Task: estimate the HISS result for intermetallic Mg3Gd2Ni2(110) (space group No. 65) (11.4 Å thick film) (remark: doubtful: it includes the strain energy of another functional's geometry).
Answer: surface formation energy 1.06 J/m^2

Task: estimate the r²SCAN result for intermetallic LiSr3Pd(1-10) (space group No. 2).
Answer: surface formation energy 0.38 J/m^2

Task: estimate the r²SCAN result for intermetallic TaRuCu2(100) (space group No. 139) (7.3 Å thick film).
Answer: surface formation energy 2.48 J/m^2

Task: estimate the r2SCAN+rVV10 result for the (01-12) surface plane of bismuth indium sulfide Bi3In3S8 (space group No. 166).
Answer: surface formation energy 0.31 J/m^2

Task: estimate the r²SCAN result for the (11-20) surface of Pr2Co15Al2 (space group R-3m).
Answer: surface formation energy 1.91 J/m^2

Q: What does r²SCAN give for the (221) surface of Pd3Pb (space group Pm-3m)?
A: The surface formation energy is 1.24 J/m^2.

Q: What does r²SCAN give for the (012) surface plane of titanium molybdenum nitride TiMoN2 (space group No. 62)?
A: The surface formation energy is 1.87 J/m^2.

Task: estimate the r2SCAN+rVV10 result for the (20-23) surface plane of scandium telluride ScTe (space group No. 194) (remark: perhaps lowered by a distortion).
Answer: surface formation energy 0.87 J/m^2

Task: estimate the r2SCAN+rVV10 result for the (010) surface of Sr3As4 (space group Fdd2) (ending in SrAs over SrAs2).
Answer: surface formation energy 0.68 J/m^2

Q: What does r²SCAN give for intermetallic Y2Ni4Ga3(150) (space group No. 64) (nonmagnetic calculation)?
A: The surface formation energy is 1.49 J/m^2.

Q: What does r²SCAN give for the (13-40) surface of Tl3PO4 (space group P63) (ending in half a plane of Tl2O2 over 2 Tl, PO, 2 O, half a plane of Tl2O2 and 2 Tl)?
A: The surface formation energy is 0.18 J/m^2.

Q: What does r2SCAN+rVV10 give for orthorhombic Bi2Se3(101) (space group No. 62) (top layer Se, then Se)?
A: The surface formation energy is 0.32 J/m^2.

Task: estimate the r²SCAN result for intermetallic La2Ru3Ga9(110) (space group No. 63).
Answer: surface formation energy 1.37 J/m^2

Q: What does r2SCAN+U give for MgGeO3 ilmenite(0001)?
A: The surface formation energy is 1.14 J/m^2.

Q: What does r²SCAN give for W2LaBaON5(021) (space group No. 8) (remark: may be polar)?
A: The surface formation energy is 1.50 J/m^2.

Task: estimate the r2SCAN+rVV10 result for the (110) surface of CaYS2 (space group P4/mmm) (11.0 Å film) (remark: doubtful: it includes the strain energy of another functional's geometry).
Answer: surface formation energy 0.77 J/m^2

Task: estimate the r²SCAN result for intermetallic Ta2WCo9(0001) (space group No. 164) (12.4 Å thick film) (remark: doubtful: it includes the strain energy of another functional's geometry).
Answer: surface formation energy 2.98 J/m^2

Task: estimate the r²SCAN result for the (10-10) surface of KIrSeS (space group P-3m1).
Answer: surface formation energy 0.57 J/m^2

Q: What does r2SCAN+rVV10 give for the (101) surface plane of mercury tin arsenide HgSnAs2 (space group No. 122)?
A: The surface formation energy is 0.52 J/m^2.

Q: What does r2SCAN+rVV10 give for intermetallic V5Ru2Os(001) (space group No. 139)?
A: The surface formation energy is 3.32 J/m^2.

Q: What does r²SCAN give for ordered Mg0.75Hg0.25S(310) (space group No. 215) (remark: perhaps lowered by a distortion)?
A: The surface formation energy is 0.70 J/m^2.

Q: What does DFT-LDA give for the (11-20) surface plane of zirconium oxide Zr2O (space group No. 164) (4.9 Å thick film) (remark: doubtful: it includes the strain energy of another functional's geometry)?
A: The surface formation energy is 2.12 J/m^2.

Q: What does r²SCAN give for the (111) surface of Hf2N (space group Pnnm)?
A: The surface formation energy is 2.19 J/m^2.

Task: estimate the r2SCAN+rVV10 result for AgSb2F12(001) (space group No. 2) (top layer F, then F and SbF) (remark: The electron affinity lies outside the usual range, so it may be wrong).
Answer: surface formation energy 0.14 J/m^2